Computed values

| crystal | space group | method | largest spin moment within a sphere without 4f moments [μB] | best other order less best altermagnet [meV per magnetic atom] |
|---|---|---|---|---|
| Pr7Co6Al7 | P4/mbm | r2SCAN | 1.28 | -15 |